* CaYAgS3 (space group C2/m): r2SCAN shifted to the HSE06 gap theoretical onset above band gap 0.96 eV, onset of direct absorption at 10 per μm 3.51 eV, direct absorption at 589 nm 0.050 per μm, efficiency of an ideal solar cell 0.5 μm thick by direct absorption 8.6 %
* Sr5Sn2Te2 (space group Cmce): r2SCAN+rVV10 shifted to the HSE06 gap theoretical onset above band gap 0.02 eV, onset of direct absorption at 10 per μm 1.98 eV, direct absorption at 589 nm 29 per μm, efficiency of an ideal solar cell 0.5 μm thick by direct absorption 32.6 %